Computed values

compound & space group & functional & conventional cell volume (Z = 2) [Å³] \\
\hline
BiGa₂SbO₈ & No. 71 & MACE-MPA-0 (machine-learned potential) & 283.1 \\